Computed values

LAK gives NbWS4 (Cm, No. 8) a N(E) within ~0.2 eV of EF of 0.386 states/eV per atom. LAK predicts that Nb5Ta (P-62m, No. 189) (in the Hf5Ta lattice) has a N(E) within ~0.2 eV of EF of 1.676 states/eV per atom.